Simulation summary

orthorhombic K<sub>2</sub>NaCaCl<sub>5</sub> (Cmc2<sub>1</sub>, No. 36) by r²SCAN+rVV10 shifted to the HSE06 gap → direct-transition absorption onset at α = 1 × 10⁴ cm⁻¹ 6.49 eV, calculated absorption onset energy minus bandgap 0.08 eV, direct-transition absorption onset at α = 10 × 10⁴ cm⁻¹ 7.29 eV, direct absorption coefficient at 589 nm 0.00 per μm, η<sub>max</sub> of an ideal 0.5 μm thick solar cell (direct transitions only) 0.0 %
La2Ir4Ge3Sb (P-4m2) by r2SCAN meta-GGA → elastic modulus c<sub>11</sub> 229 GPa, elastic modulus c<sub>12</sub> 109 GPa, elastic modulus c<sub>13</sub> 127 GPa, elastic modulus c<sub>33</sub> 236 GPa, elastic modulus c<sub>44</sub> 68.3 GPa, elastic modulus c<sub>66</sub> 62.0 GPa
trigonal KCdBiBr<sub>6</sub> (P312, No. 149) by DFT (PBEsol) (remark: doubtful: two programs disagree under PBEsol) → electron band mass 0.61 m0
tetragonal KSrHf<sub>2</sub>O<sub>6</sub> (P4/mmm, No. 123), lattice fixed to that of KSrNb<sub>2</sub>O<sub>6</sub> by DFT (PBEsol) (remark: doubtful) → density of states within about 0.2 eV of the Fermi energy 0.675 states/eV per atom
Mg5ZnN4 (Pmmn) by r2SCAN meta-GGA → highest longitudinal-optic (LO) polar mode frequency 686 1/cm
tetragonal YAu<sub>2</sub> (I4/mmm, No. 139), Au 4f7/2 by HSE06 hybrid DFT → XPS binding energy referenced to E<sub>F</sub> 83.61 eV
CaGe2O5 (P-1), F on O's site, site 2i at 0.07 0.93 0.25, in the growth that favours it most by r²SCAN with HSE06 band edges (remark: further charges may be stable) → midgap formation energy -0.05 eV
triclinic Li<sub>7</sub>P<sub>3</sub>S<sub>11</sub> (P-1, No. 2) by r2SCAN meta-GGA → bulk modulus 25 GPa
monoclinic Ag<sub>6</sub>Se<sub>2</sub>F (C2/m, No. 12) by r2SCAN meta-GGA → resistivity–mean free path product along the worst axis 88.3 ×10⁻¹⁶ Ω m²
monoclinic C<sub>5</sub>H<sub>9</sub>Br<sub>4</sub>FeN<sub>2</sub> (P2<sub>1</sub>, No. 4) by r²SCAN+rVV10 → electron band mass 27.00 m0
rhombohedral NiIr<sub>2</sub>Ge<sub>3</sub> (R-3c, No. 167) by r2SCAN meta-GGA → resistivity–mean free path product along the worst axis 16.6 ×10⁻¹⁶ Ω m²
trigonal CaPdIO<sub>6</sub> (P-31c, No. 163) by r2SCAN meta-GGA → calculated min. direct gap 0.82 eV, calculated electronic band gap E<sub>g</sub> with SOC included 0.81 eV
Sc4GeAs2P (P2/m) by r2SCAN meta-GGA → average Bader volume of Sc 11.1 Å3, average Bader volume of Ge 29.7 Å3, average Bader volume of As 29.5 Å3, average Bader volume of P 28.4 Å3
trigonal K<sub>2</sub>NaAg<sub>3</sub>C<sub>6</sub>N<sub>6</sub> (P-31m, No. 162), B at the C position, substitution level 1/12 by vdW-DF-cx → cell spin magnetic moment 1 μ_B, largest local magnetic moment (spin contribution) 0.223 μ_B
double perovskite La<sub>2</sub>CuIrO<sub>6</sub> (P2<sub>1</sub>/c, No. 14) by r2SCAN meta-GGA → calculated bandgap energy 0.00 eV
CdMn7O12 (Im-3) by HSE06 hybrid DFT → calculated band gap in one spin channel 4.30 eV
monoclinic HfSn(PO<sub>4</sub>)<sub>2</sub> (C2/m, No. 12), Sn-119 Moessbauer spectrometry by r2SCAN meta-GGA → Sn isomer shift δ (vs. CaSnO<sub>3</sub> or SnO<sub>2</sub>) 4.60 mm/s, QS(Sn) 0.85 mm/s, main component V<sub>zz</sub> of the EFG tensor at Sn -9.80 ×10²¹ V/m², Sn quadrupolar asymmetry parameter η<sub>Q</sub> 0.51
monoclinic Sr<sub>2</sub>Ir<sub>2</sub>Si (C2/c, No. 15) by r2SCAN meta-GGA → resistivity–mean free path product along the worst axis 90.3 ×10⁻¹⁶ Ω m²
tetragonal Ti<sub>4</sub>Ru<sub>5</sub>Al(101) slab (P4/mmm, No. 123), t<sub>film</sub> = 11.9 Å by DFT (PBEsol) → E<sub>surf</sub> 3.21 J m⁻²
monoclinic Bi<sub>4</sub>InS<sub>7</sub>(001) slab (Cm, No. 8), outermost layer S, subsurface Bi by r²SCAN+rVV10 → E<sub>vac</sub> − E<sub>F</sub> 4.11 eV
trirutile Al<sub>2</sub>TeO<sub>6</sub>, electron carriers by HSE06 with spin–orbit coupling → largest ratio of power factor to scattering time at 300 K 2.7 ×10¹⁰ W/(m K² s), largest ratio of power factor to scattering time at 600 K 7.2 ×10¹⁰ W/(m K² s), largest ratio of power factor to scattering time at 900 K 12 ×10¹⁰ W/(m K² s)
TaRu2Te6 (C2/m) by r²SCAN+rVV10 → mean atomic volume 26.0 Å^3/atom
rhombohedral K<sub>2</sub>Pt(IO<sub>3</sub>)<sub>6</sub> (R-3, No. 148) by r2SCAN meta-GGA → average Bader volume of K 19.5 Å3, average Bader volume of Pt 12.4 Å3, average Bader volume of I 16.2 Å3, average Bader volume of O 14.8 Å3
rutile SnO2 (P42/mnm), F on O's site by HSE06 hybrid DFT (remark: shallow levels aren't counted) → equilibrium charge state over the whole gap 1 e